{"formula": "orthorhombic Co6TaW", "sg": "Pmm2", "case": "-1% isotropic strain within the (001) plane", "xc": "DFT (PBEsol)", "longest W–X distance (X = first-shell neighbor) [Å]": 2.555, "strain perpendicular to the (001) plane [%]": 0.874}